Computed values

Q: What does r²SCAN+rVV10 give for Sc3SnB in Pm-3m, cubic?
A: The volume of the unit cell is 99.55 Å³ and the number of atoms in the cell is 5.

Q: What does r2SCAN give for LiCa2OsH6 in Fm-3m?
A: The conventional cell volume (40 atoms) is 400.4 Å³.

Q: What does LDA give for chalcopyrite cadmium tin arsenide?
A: The unit cell volume (Z = 4) is 434.4 Å³ and the volume per atom is 27.15 Å³.

Task: estimate the r²SCAN+U result for chromium tantalate in C2/m, monoclinic.
Answer: cell volume V (24 atoms) 299.8 Å³ and volume per atom 12.49 Å³

Q: What does SG4 give for Sn3CSi2 in Imm2, orthorhombic (remark: doubtful: it relaxed to a cell whose proportions differ from the given one's by over 8%)?
A: The cell volume V (Z = 2) is 258.0 Å³.

Q: What does r2SCAN give for Au6Ga5 in Cm?
A: The unit-cell volume is 397.8 Å³ and the number of formula units Z is 2.

Task: estimate the r²SCAN+D4 result for SCl2·H2O in P21, monoclinic.
Answer: volume of the conventional unit cell (Z = 2) 226.0 Å³

Task: estimate the r2SCAN result for Pt3Au in P4/mmm, tetragonal.
Answer: unit cell volume 190.1 Å³ and number of formula units Z 3

Task: estimate the PBE result for VGa3 in I4/mmm, tetragonal.
Answer: unit cell volume 119.1 Å³ and number of atoms in the cell 8

Q: What does r2SCAN give for rutile titanium dioxide?
A: The volume of the unit cell is 62.40 Å³, the number of atoms in the cell is 6 and the volume per atom is 10.40 Å³.

Task: estimate the r²SCAN+D3(BJ) result for Ru2Ti2CN in Pm, monoclinic.
Answer: unit cell volume (Z = 1) 69.36 Å³ and volume per atom 11.56 Å³

Q: What does GFN1-xTB (tight binding) give for Rh7Ag in Fm-3m, cubic?
A: The unit-cell volume is 473.3 Å³, the number of atoms in the cell is 32 and the volume per atom is 14.79 Å³.